{"compound": "Ba2SrY", "space_group": "Pmmm", "method": "r2SCAN", "unit-cell volume [Å³]": 200.7, "number of atoms in the cell": 4, "volume per atom [Å³]": 50.17}
{"compound": "ScHf3C2Te2", "space_group": "P3m1", "method": "vdW-DF-cx", "unit-cell volume [Å³]": 140.1, "number of formula units Z": 1}